Simulation summary

Crystal & Symmetry & Case & Method & Sommerfeld constant [mJ/(mol K²)] \\
\hline
Y3Ni2Ag3 & P-62m & -2% biaxial strain in the (0001) plane & PBEsol+DMFT & 12.232 \\
ScLaRu$_2$O$_6$ & C2/m & - & PBEsol+DMFT & 23.05 \\
V$_2$MoSi & P4$_2$/mmc & - & PBEsol+DMFT & 6.320 \\
Nb2Mn2FeAl & Cmcm & - & PBEsol+DMFT & 65.88 \\